Simulation summary

SrY2Si3O10 in P-1, evaluated at temperature T = 300 K by r²SCAN => lattice thermal conductivity 3.1 W/(m K), isotopically pure lattice thermal conductivity 3.1 W/(m K), lattice thermal conductivity in 100 nm grains 2.4 W/(m K), lattice thermal diffusivity 1.4 mm²/s, isochoric heat capacity 2.22 MJ/(m³ K), heat capacity weighted anharmonic linewidth percent of frequency 1.9
Y2Be2SiO7 in P-421m, at 600 K by r²SCAN => lattice thermal conductivity 4.1 W/(m K), isotopically pure lattice thermal conductivity 4.1 W/(m K), lattice thermal conductivity in 100 nm grains 3.2 W/(m K), lattice thermal diffusivity 1.2 mm²/s, isochoric heat capacity 3.44 MJ/(m³ K), heat capacity weighted anharmonic linewidth percent of frequency 3.4
NiPtSi2 in P2_1/m, evaluated at temperature T = 600 K by r²SCAN (remark: metallic, and in good metals electrons carry most of the heat; by r2SCAN, their part is 34 W/(m K) at 300 K; the lattice part leaves out scattering by electrons, so may be too high) => lattice thermal conductivity (a) 2.2 W/(m K), lattice thermal conductivity (b) 2.8 W/(m K), lattice thermal conductivity (c) 3.1 W/(m K)
BaLaCuTe3 in Pnma, evaluated at temperature T = 300 K by r2SCAN+rVV10 => lattice thermal conductivity 1.2 W/(m K), isotopically pure lattice thermal conductivity 1.2 W/(m K), lattice thermal conductivity in 100 nm grains 0.96 W/(m K), lattice thermal diffusivity 0.95 mm²/s, isochoric heat capacity 1.22 MJ/(m³ K), heat capacity weighted anharmonic linewidth percent of frequency 3.1
LaO2 in P-1, evaluated at temperature T = 300 K by r²SCAN => lattice thermal conductivity (a) 3.6 W/(m K), lattice thermal conductivity (b) 3.1 W/(m K), lattice thermal conductivity (c) 3.2 W/(m K)
ZnFe(PO4)2 in P21/m, at 300 K by r2SCAN+U (remark: metallic, and in good metals electrons carry most of the heat; the lattice part leaves out scattering by electrons, so may be too high) => lattice thermal conductivity (a) 3.5 W/(m K), lattice thermal conductivity (b) 2.8 W/(m K), lattice thermal conductivity (c) 2.6 W/(m K)
LaCoB3O7 in Cmme, evaluated at temperature T = 600 K by r2SCAN+U => lattice thermal conductivity 5.5 W/(m K), isotopically pure lattice thermal conductivity 5.5 W/(m K), lattice thermal conductivity in 100 nm grains 4.6 W/(m K), lattice thermal diffusivity 1.5 mm²/s, isochoric heat capacity 3.76 MJ/(m³ K), heat capacity weighted anharmonic linewidth percent of frequency 2.5
NaScSi2O6 pyroxene, evaluated at temperature T = 300 K by r²SCAN => lattice thermal conductivity (a) 4.0 W/(m K), lattice thermal conductivity (b) 3.9 W/(m K), lattice thermal conductivity (c) 6.7 W/(m K)
CaAs2O6 in P6_3/mcm, evaluated at temperature T = 600 K by r²SCAN => lattice thermal conductivity (a) 11 W/(m K), lattice thermal conductivity (b) 11 W/(m K), lattice thermal conductivity (c) 4.0 W/(m K)
Hf5Si4 in P4_12_12, evaluated at temperature T = 300 K by r²SCAN (remark: metallic, and in good metals electrons carry most of the heat; the lattice part leaves out scattering by electrons, so may be too high) => lattice thermal conductivity 9.3 W/(m K), isotopically pure lattice thermal conductivity 9.3 W/(m K), lattice thermal conductivity in 100 nm grains 4.1 W/(m K), lattice thermal diffusivity 4.4 mm²/s, isochoric heat capacity 2.11 MJ/(m³ K), heat capacity weighted anharmonic linewidth percent of frequency 0.68
K5Pr4Si4O16F in I-4, at 600 K by r²SCAN => lattice thermal conductivity (a) 1.2 W/(m K), lattice thermal conductivity (b) 1.2 W/(m K), lattice thermal conductivity (c) 1.5 W/(m K)
alpha-VO(SO4) in P4/n, evaluated at temperature T = 600 K by r2SCAN+U+rVV10 => lattice thermal conductivity 6.4 W/(m K), isotopically pure lattice thermal conductivity 6.4 W/(m K), lattice thermal conductivity in 100 nm grains 5.2 W/(m K), lattice thermal diffusivity 2.0 mm²/s, isochoric heat capacity 3.21 MJ/(m³ K), heat capacity weighted anharmonic linewidth percent of frequency 2.3
SrGe2P2 in R-3m, evaluated at temperature T = 600 K by r2SCAN+rVV10 => lattice thermal conductivity 2.8 W/(m K), isotopically pure lattice thermal conductivity 2.8 W/(m K), lattice thermal conductivity in 100 nm grains 2.4 W/(m K), lattice thermal diffusivity 1.5 mm²/s, isochoric heat capacity 1.86 MJ/(m³ K), heat capacity weighted anharmonic linewidth percent of frequency 3.4
V2O5 in C2/m, evaluated at temperature T = 600 K by r2SCAN+rVV10 => lattice thermal conductivity (a) 3.4 W/(m K), lattice thermal conductivity (b) 5.5 W/(m K), lattice thermal conductivity (c) 2.2 W/(m K)
La2NSeF in C2/m, evaluated at temperature T = 600 K by r²SCAN => lattice thermal conductivity (a) 1.1 W/(m K), lattice thermal conductivity (b) 2.5 W/(m K), lattice thermal conductivity (c) 1.4 W/(m K)
K3AcBi2S6 in C2/m, evaluated at temperature T = 300 K by r2SCAN+rVV10 => lattice thermal conductivity 1.4 W/(m K), isotopically pure lattice thermal conductivity 1.4 W/(m K), lattice thermal conductivity in 100 nm grains 1.0 W/(m K), lattice thermal diffusivity 0.98 mm²/s, isochoric heat capacity 1.41 MJ/(m³ K), heat capacity weighted anharmonic linewidth percent of frequency 5.9
Ba3CoRu2O9 in Cmcm, evaluated at temperature T = 300 K by r2SCAN+U => lattice thermal conductivity (a) 3.3 W/(m K), lattice thermal conductivity (b) 3.5 W/(m K), lattice thermal conductivity (c) 3.4 W/(m K)
Al3CrO6 in Pc, evaluated at temperature T = 600 K by r2SCAN+U => lattice thermal conductivity (a) 12 W/(m K), lattice thermal conductivity (b) 11 W/(m K), lattice thermal conductivity (c) 11 W/(m K)
Zr2Pt2GaSb in I-42d, evaluated at temperature T = 300 K by r²SCAN => lattice thermal conductivity 12 W/(m K), isotopically pure lattice thermal conductivity 12 W/(m K), lattice thermal conductivity in 100 nm grains 6.6 W/(m K), lattice thermal diffusivity 6.4 mm²/s, isochoric heat capacity 1.90 MJ/(m³ K), heat capacity weighted anharmonic linewidth percent of frequency 0.41
Ba6HfO8 in Fm-3m, evaluated at temperature T = 300 K by r²SCAN => lattice thermal conductivity 1.9 W/(m K), isotopically pure lattice thermal conductivity 1.9 W/(m K), lattice thermal conductivity in 100 nm grains 1.6 W/(m K), lattice thermal diffusivity 1.0 mm²/s, isochoric heat capacity 1.79 MJ/(m³ K), heat capacity weighted anharmonic linewidth percent of frequency 5.5
FeTaTe3 in P2_1/m, evaluated at temperature T = 600 K by r2SCAN+rVV10 => lattice thermal conductivity (a) 0.79 W/(m K), lattice thermal conductivity (b) 3.6 W/(m K), lattice thermal conductivity (c) 2.3 W/(m K)
Ba2YNbO6 in I4/m, evaluated at temperature T = 300 K by r²SCAN => lattice thermal conductivity 1.8 W/(m K), isotopically pure lattice thermal conductivity 1.8 W/(m K), lattice thermal conductivity in 100 nm grains 1.8 W/(m K), lattice thermal diffusivity 0.80 mm²/s, isochoric heat capacity 2.29 MJ/(m³ K), heat capacity weighted anharmonic linewidth percent of frequency 5.3
2H ε-GaSe, evaluated at temperature T = 600 K by r2SCAN+rVV10 => lattice thermal conductivity (a) 12 W/(m K), lattice thermal conductivity (b) 12 W/(m K), lattice thermal conductivity (c) 0.83 W/(m K)
CsMgBr3 in P63/mmc, at 300 K by r2SCAN+rVV10 => lattice thermal conductivity (a) 0.48 W/(m K), lattice thermal conductivity (b) 0.48 W/(m K), lattice thermal conductivity (c) 2.0 W/(m K)